Simulation summary

r2SCAN meta-GGA gives Hf$_{5}$Sn$_{4}$ (space group No. 193) a density of states at the Fermi level of 0.41 per eV per atom.
r2SCAN meta-GGA predicts that WFeB2 (space group Amm2) has a density of states at the Fermi level of 0.41 per eV per atom.
r2SCAN meta-GGA gives trimanganese carbide (Mn$_{3}$C) (space group No. 62) a density of states at the Fermi level of 0.54 per eV per atom.
r2SCAN meta-GGA gives TiTaMo$_{4}$ (space group No. 65) a density of states at the Fermi level of 0.52 per eV per atom.
r2SCAN meta-GGA predicts that Ti5Ta4W2 (space group P-1) has a density of states at the Fermi level of 1.22 per eV per atom.
r2SCAN meta-GGA gives KSbO3-type Bi$_{3}$Ir$_{3}$O$_{11}$ a density of states at the Fermi level of 0.20 per eV per atom.
r2SCAN meta-GGA gives SrPt$_{3}$Ge (space group No. 129) a density of states at the Fermi level of 0.27 per eV per atom.
r2SCAN meta-GGA predicts that ThCu$_{2}$In (space group No. 194) has a density of states at the Fermi level of 0.58 per eV per atom.
r2SCAN meta-GGA predicts that La$_{3}$Ru$_{2}$Zn (space group No. 123) has a density of states at the Fermi level of 0.78 per eV per atom.
r2SCAN meta-GGA predicts that Pd9AuBi2 (space group P4/mmm) has a density of states at the Fermi level of 0.53 per eV per atom.
r2SCAN meta-GGA gives K2Pd2NpS4 (space group C2/m) a density of states at the Fermi level of 0.34 per eV per atom.
r2SCAN meta-GGA gives MoFeRhPt (space group No. 119) a density of states at the Fermi level of 0.53 per eV per atom.
r2SCAN+rVV10 gives CaHfBi (space group P4/nmm) a density of states at the Fermi level of 0.29 per eV per atom.
r2SCAN meta-GGA predicts that Y$_{2}$Zn$_{15}$Al$_{2}$ (space group No. 166) has a density of states at the Fermi level of 0.17 per eV per atom.
r2SCAN meta-GGA gives Tm$_{3}$Cu$_{4}$Sn$_{4}$ (space group No. 12) a density of states at the Fermi level of 0.21 per eV per atom.
r2SCAN meta-GGA gives Mg$_{2}$RhBi (space group No. 123) a density of states at the Fermi level of 0.35 per eV per atom.